Computed values

monoclinic GaSiTe3 (C2/m) | r2SCAN+rVV10 | energy above the hull (EAH): 102 meV/atom | cohesive energy E_c: 3.21 eV atom⁻¹ | D_calc: 5.18 g/cc | ΔH_f (incl. SOC): -0.132 eV atom⁻¹
monoclinic NpPbK2Cl8 (P2/m) | r2SCAN+rVV10 | energy above the hull (EAH): 66 meV/atom | cohesive energy E_c: 3.73 eV atom⁻¹ | D_calc: 3.97 g/cc | ΔH_f (incl. SOC): -1.998 eV atom⁻¹